With r2SCAN, we obtain for rock salt hafnium(IV) carbide (Fm-3m, No. 225) a density of states within about 0.2 eV of the Fermi level of 0.120 states/eV per atom.
Calculations on lanthanum disilicide (LaSi2) (I4/mmm, No. 139) with r2SCAN yield a density of states within about 0.2 eV of the Fermi level of 0.375 states/eV per atom and a mean Fermi velocity of 7.692 10⁵ m/s.
With PBEsol, we obtain for AuCu3-type YSn3 (remark: doubtful) a density of states within about 0.2 eV of the Fermi level of 0.485 states/eV per atom.
Calculations on beta-Sn (I41/amd) with r2SCAN yield a density of states within about 0.2 eV of the Fermi level of 0.448 states/eV per atom, a mean Fermi velocity of 13.29 10⁵ m/s, a Drude plasma energy (mean over directions) of 9.092 eV, a Drude plasma energy (in the basal plane) of 9.348 eV, a Drude plasma energy (along c) of 8.555 eV and a resistivity times mean free path, ρλ (mean over directions) of 8.622 10⁻¹⁶ Ω m².